compound; space group; case; method; remark; result
CuZnTi(PO4)3; R3c, no. 161; neutral missing titanium atom, Ti-rich; r2SCAN; -; formation energy before geometry optimization 17.79 eV
NbPd9Cu2; P4/mmm, no. 123; neutral missing copper atom, Cu-rich; r2SCAN; -; "formation energy before geometry optimization 1.34 eV; change in total magnetic moment 0.0 μB"
ZrP2S7; Fddd, no. 70; neutral missing sulfur atom, site 32h at 0.09 0.34 0.73, S-rich; r²SCAN+rVV10; -; "formation energy before geometry optimization 1.64 eV; change in total magnetic moment 0.0 μB"
SmIr2Ge2; P4/nmm; neutral Sm vacancy, Sm-rich; r2SCAN; -; "formation energy before geometry optimization 4.74 eV; change in net magnetisation with 4f moments omitted 0.0 μB"
In2GaAs3; I-4m2, no. 119; neutral missing gallium atom, Ga-rich; r²SCAN+rVV10; ends as As on Ga's site beside a vacancy of As; formation energy before geometry optimization 3.85 eV
K6CuSi2O8; P-1, no. 2; neutral missing oxygen atom, site 2i at 0.25 0.73 0.99, O-rich; r2SCAN; -; "formation energy before geometry optimization 5.18 eV; change in total magnetic moment 0.0 μB"
HfGeTe; P4/nmm, no. 129; neutral missing hafnium atom, Hf-rich; r²SCAN+rVV10; -; formation energy before geometry optimization 4.03 eV
L12 NbRu3; -; neutral missing ruthenium atom, Ru-rich; r2SCAN; -; "formation energy before geometry optimization 2.42 eV; change in total magnetic moment 0.0 μB"